Crystal & Symmetry & Case & Method & Remark & Result \\
\hline
UO2F2 & R-3m & sheet, 3 layers & rVV10 & - & cleaving energy 0.26 J/m^2 \\
Mg$_{2}$ZnS$_{3}$ & Cc & substitutional F on the S site, 4a site (0.38, 0.24, 0.62), most favorable growth conditions for the defect & r2SCAN with HSE06 band edges & - & charge-state +1 formation energy (E$_{F}$ at the VB maximum) -1.00 eV; charge-state 0 formation energy (E$_{F}$ at the VB maximum) 2.27 eV; charge-state -1 formation energy (E$_{F}$ at the VB maximum) 5.55 eV \\
Ho$_{3}$Pd$_{4}$Ge$_{4}$ & Immm & - & r2SCAN meta-GGA & metallic, and in good metals electrons carry most of the heat & electron thermal conductivity k$_{e}$ at room temperature (WF law) 9.9 W/m-K; bulk/shear modulus ratio 1.92; longitudinal sound velocity v$_{L}$ 4.62 km s⁻¹; transverse speed of sound 2.56 km s⁻¹; Debye sound velocity v$_{D}$ 2.85 km s⁻¹; θ$_{Debye}$ 322 K; minimum lattice contribution to the thermal conductivity 0.78 W/m-K \\
IrPSe & P2$_{1}$3 & - & GLLB-SC & - & calculated difference between the direct and fundamental band gaps (GLLB-SC) 0.31 eV \\
Zr$_{4}$CoNi & I422 & - & DFT (PBEsol) & - & elastic stiffness coefficient c$_{33}$ 173.9 GPa; elastic stiffness coefficient c$_{44}$ 29.49 GPa; isotropic Poisson ratio (VRH) 0.402; isotropic aggregate V$_{P}$ 4.698 km s⁻¹; isotropic aggregate V$_{S}$ 1.906 km s⁻¹; Debye temperature (elastic) 246.9 K \\
Cs$_{2}$LiAlH$_{6}$ & Fm-3m & same cell size and shape as Rb$_{2}$LiAlH$_{6}$ & DSH & - & calculated VBM–CBM gap 4.43 eV \\
SrHf(BO$_{3}$)$_{2}$ & R-3 & - & HSE06 hybrid DFT & - & calculated VBM–CBM gap 7.09 eV \\
NaZnBN$_{2}$ & I-4m2 & - & DFT (PBEsol) & - & cell volume per atom 14.1 Å^3/atom \\
Ag$_{2}$InBS$_{4}$ & I-4 & missing S atom, at the chemical potential limit most favorable to the defect & r2SCAN with HSE06 band edges & - & charge-state +2 formation energy (E$_{F}$ at the VB maximum) 0.27 eV; charge-state +1 formation energy (E$_{F}$ at the VB maximum) 1.68 eV; charge-state 0 formation energy (E$_{F}$ at the VB maximum) 1.15 eV \\
ZnGa2GeN4 & Pmn21 & - & r2SCAN meta-GGA & - & crystallographic density D$_{x}$ 6.07 g/cc; formation energy with respect to competing phases -1 meV atom⁻¹; cohesive energy of the solid 4.24 eV per atom \\
Na$_{3}$Nd$_{5}$Se$_{8}$ & R-3m & - & r2SCAN meta-GGA & - & crystallographic density D$_{x}$ 5.52 g/cc; formation energy with respect to competing phases 5 meV atom⁻¹; DOS at the Fermi level 0.26 per eV per atom \\
SrGa$_{4}$ (101) (I4/mmm)/Sr$_{2}$SnS$_{4}$ (100) (Ama2) interface & - & - & r2SCAN+rVV10 & - & shortest film–substrate distance 2.43 Å; interface dipole potential step ΔV -0.358 eV \\
Hf$_{5}$Al$_{3}$N (10-10) (P6$_{3}$/mcm)/CdZnTe$_{2}$ (100) (P-4m2) [zincblende (110)] interface & - & - & r2SCAN+rVV10 & this method failed a lab check: work of separation & work of separation 1.39 J/m^2 \\
Ca$_{4}$P$_{2}$Te & I-42d & T = 600 K & r2SCAN+rVV10 & - & lattice thermal conductivity along the a axis within a single 100 nm grain 0.91 W/m-K; κ$_{L}$ along b in a single 100 nm grain 0.91 W/m-K; single-grain lattice thermal conductivity κ$_{l}$ (c axis, 100 nm grain) 1.2 W/m-K \\
Ba$_{2}$(CN$_{2}$)Cl$_{2}$ & C2/m & - & derived from diffusion Monte Carlo on cohesion (with LDA's fixed nodes) and from the RPA on formation and cohesion (on r2SCAN's orbitals) & - & cohesive energy missed by the RPA 0.22 eV per atom \\
AgPt$_{2}$Zn & I-4m2 & - & PET-OMat-S (machine-learned potential) & - & elastic stiffness coefficient c$_{44}$ 59.64 GPa; isotropic Poisson ratio (VRH) 0.394; isotropic aggregate V$_{P}$ 3.759 km s⁻¹; isotropic aggregate V$_{S}$ 1.572 km s⁻¹; Debye temperature (elastic) 211.2 K \\